First-principles data

Cu2AuTaTe4 (space group P-42m), temperature: 900, bands: hse06, carriers: electrons, doping: 19 by AMSET without the carriers' screening of phonons (r²SCAN's bands fitted to HSE06's, with spin-orbit coupling) → μn at 900 K from AMSET 25 cm² V⁻¹ s⁻¹, AMSET electron mobility along the second-best axis at 900 K 29 cm² V⁻¹ s⁻¹, POP share of the total electron scattering rate at 900 K (pure crystal) 81 %, inverse electron lifetime due to polar phonons in the impurity-free crystal at 900 K 41.5 per ps, electron mobility at n = 10¹⁹ cm⁻³ and 900 K (AMSET) 18 cm² V⁻¹ s⁻¹, AMSET n-type conductivity at 900 K for n = 10¹⁹ cm⁻³ 29 S/cm